Simulation summary

## GaP, at 4 gigapascals
WC results
electron effective mass: 0.31 electron masses
experimental value: GaP (F-43m): electron mass = 0.25 m_e (n-type, cyclotron mass, B along [100], pulsed-field cyclotron resonance)

## zinc-blende AlP [F-43m], at 1.5 gigapascals
DFT (PBEsol) results
electron effective mass: 0.31 electron masses

## Tl₂NiMnO₆ [P2₁/m]
r2SCAN+U results
electron effective mass: 0.32 electron masses

## Sc₂GaN₃ [I4/mmm]
LDA (VWN) results
electron effective mass: 0.24 electron masses

## AlN, uniaxially strained by +1% along [11-20]
DFT (PBE) results
electron effective mass: 0.29 electron masses

## AlBNP [P3m1], uniaxially strained by +1% along [11-20]
DFT (PBE) results
electron effective mass: 0.27 electron masses

## rock-salt MgSe [Fm-3m], +3% strain along the [110] axis, no transverse cell relaxation
DFT (PBE) results
electron effective mass: 0.29 electron masses

## Cs3ClBr2 [P-6m2]
DFT (LDA) results
electron effective mass: 0.36 electron masses

## cubic CdS [F-43m], at 4 gigapascals
DFT (PBEsol) results
electron effective mass: 0.12 electron masses
experimental value: CdS (phase not stated) at ambient pressure: electron mass = 0.21 m_e (weighted average over directions)

## ordered Al₀.₅Ga₀.₅P [P-4m2]
mBJ results
remark: doubtful
electron effective mass: 0.48 electron masses

## HfNiGe [F-43m], ε_biax = -3.6% in the (001) plane
WC results
electron effective mass: 0.67 electron masses

## ordered AlP₀.₅As₀.₅ [P3m1], +2.4% biaxial strain parallel to (11-20), zero out-of-plane strain
DFT (r2SCAN) results
electron effective mass: 0.33 electron masses